[r²SCAN] Nb2LaRb2O7Cl (space group P4/mmm, no. 123): minimum matching area on GaN(0001) within 2% lattice mismatch = 88 Å²